Computed values

With MACE-MPA-0 (machine-learned potential), we obtain for RuOs3P2O10 in C2/m, no. 12 a volume of the unit cell (32 atoms) of 372.8 Å³.
With r2SCAN, we obtain for K2CoO2 in Ibam a unit cell volume of 331.8 Å³ and a number of atoms in the cell of 20.
With GFN1-xTB (tight binding), we obtain for diamond-cubic germanium in Fd-3m, no. 227 a volume of the conventional unit cell of 195.1 Å³ and a number of atoms in the cell of 8.
With r2SCAN, we obtain for BaHSBr in P63mc, no. 186 a volume of the conventional unit cell (Z = 2) of 239.6 Å³.
Calculations on bcc elemental tin with GFN1-xTB (tight binding) yield a unit cell volume (2 atoms) of 39.37 Å³ and a volume per atom of 19.68 Å³.
Calculations on RbAgHfTe3 in P21/m, no. 11 with r2SCAN yield a conventional cell volume (Z = 2) of 395.8 Å³.
Calculations on CaBe2Ge2-type ThCo2P2 with r2SCAN yield a conventional cell volume of 146.7 Å³ and a number of formula units Z of 2.
Calculations on Sr2Pr5Pt7 in Cmcm, no. 63 with r²SCAN+rVV10 yield a conventional cell volume (Z = 4) of 1382 Å³.
Calculations on CsCd2F5·2H2O in Immm, no. 71 with r²SCAN+rVV10 yield a unit cell volume of 338.8 Å³ and a number of atoms in the cell of 28.
With r2SCAN, we obtain for BaMn2GeAs in P4/mmm, no. 123 a unit-cell volume of 227.2 Å³, a number of atoms in the cell of 10 and a volume per atom of 22.72 Å³.
With r2SCAN, we obtain for FeSn3 in Cmce a conventional cell volume of 730.9 Å³, a number of formula units Z of 8 and a volume per atom of 22.84 Å³.
Calculations on tetragonal strontium tungsten oxide with PBE yield a cell volume of 365.5 Å³ and a number of formula units Z of 4.
With PBE+SOC, we obtain for rock salt NaCl in Fm-3m, no. 225 a unit cell volume of 186.1 Å³ and a number of atoms in the cell of 8.
Calculations on manganese aluminium boride MAB phase in Cmmm, no. 65 with PBE yield a unit cell volume of 90.63 Å³ and a number of atoms in the cell of 10.
With r2SCAN, we obtain for InAl3N3P in Amm2 a conventional cell volume (16 atoms) of 220.2 Å³ and a volume per atom of 13.76 Å³.
Calculations on PtSc3TeI2 in R3m, no. 160 with r²SCAN+rVV10 yield a unit cell volume (hexagonal axes, Z = 3) of 569.5 Å³.
Calculations on TaAg in C2/m, no. 12 with vdW-DF-cx yield a unit-cell volume of 67.83 Å³ and a number of formula units Z of 2.
With SevenNet-l3i5 (machine-learned potential), we obtain for ordered CdSe0.75S0.25 in P-43m, no. 215 a unit cell volume of 231.8 Å³ and a number of atoms in the cell of 8.
Calculations on TaNbCo2P2 in Pmn21 with SevenNet-l3i5 (machine-learned potential) yield a cell volume V of 154.0 Å³ and a number of formula units Z of 2.
With r²SCAN+rVV10, we obtain for CsEuMgF6 in Imma, no. 74 a cell volume V (36 atoms) of 581.4 Å³.
Calculations on FeSe2O5 in C2/c, no. 15 with r²SCAN+U yield a unit cell volume of 442.6 Å³ and a number of formula units Z of 4.
With PET-OMAD-S (machine-learned potential), we obtain for HfNi2Si2 in I4/mmm, no. 139 a unit cell volume (10 atoms) of 132.6 Å³.
Calculations on HfSi7C8 in P3m1, no. 156 with GFN1-xTB (tight binding) yield a cell volume V of 190.3 Å³ and a number of atoms in the cell of 16.
With r2SCAN, we obtain for CsGaH4 in Imm2, no. 44 a unit cell volume (12 atoms) of 248.4 Å³.
Calculations on SrZnCl4 in I41/a, no. 88 with r2SCAN yield a cell volume V (24 atoms) of 610.1 Å³.
Calculations on MnVO3 in R3c, no. 161 with MACE-MPA-0 (machine-learned potential) (remark: doubtful: it relaxed to a cell whose proportions differ from the given one's by over 8%) yield a cell volume V (hexagonal axes, Z = 6) of 330.0 Å³ and a volume per atom of 11.00 Å³.
Calculations on Cu4Sn in P4/nbm with r2SCAN yield a unit-cell volume (Z = 2) of 146.6 Å³.
Calculations on TiMo2Si6 in C222, no. 21 with r2SCAN yield a volume of the unit cell of 243.2 Å³ and a number of formula units Z of 2.
With PBEsol, we obtain for WCoNi2 in F-43m, no. 216 a volume of the conventional unit cell (16 atoms) of 185.2 Å³ and a volume per atom of 11.58 Å³.
With MACE-MPA-0+D3(BJ) (machine-learned potential), we obtain for InGa2AlO6 in R3, no. 146 a unit cell volume (hexagonal axes) of 304.7 Å³ and a number of atoms in the cell of 30.
Calculations on LuTaO4 in I41md with HSE06 yield a cell volume (24 atoms) of 307.2 Å³ and a volume per atom of 12.80 Å³.
With PET-OMAD-S (machine-learned potential), we obtain for Ag3Al in P-6m2, no. 187 a unit cell volume of 65.39 Å³ and a number of atoms in the cell of 4.